First-principles data

We ran r²SCAN+U on YBiFe6(BO3)8 in P2 and found that its unit cell volume (Z = 1) is 402.8 Å³. When TiTaMn in I4mm is calculated with PET-OMat-S (machine-learned potential), the unit cell volume (Z = 2) is 90.20 Å³. When In3AlP3As in Amm2 is calculated with r²SCAN, the unit cell volume (16 atoms) is 399.6 Å³ and the volume per atom is 24.98 Å³. When GaIn2BAs4 in P3m1 is calculated with HSE, the unit cell volume is 186.1 Å³ and the number of formula units Z is 1. We ran PBEsol+D3(BJ) on Cs3NbSe2Te2 in Fmm2 and found that its unit cell volume is 1275 Å³ and its number of atoms in the cell is 32. We ran AM05 on W5Mo3 in R32 and found that its unit cell volume (hexagonal axes) is 378.3 Å³, its number of formula units Z is 3 and its volume per atom is 15.76 Å³. We ran HSE on AuGeSb in P3m1 and found that its unit cell volume is 65.37 Å³ and its number of formula units Z is 1. We ran r²SCAN on Pb2Ti3O8 in C2/m and found that its unit cell volume is 361.0 Å³, its number of atoms in the cell is 26 and its volume per atom is 13.89 Å³.